{"compound": "BaCoCm2S5", "space_group": "I4/mcm", "method": "r2SCAN meta-GGA", "net magnetic moment [μB per formula unit]": 0.00}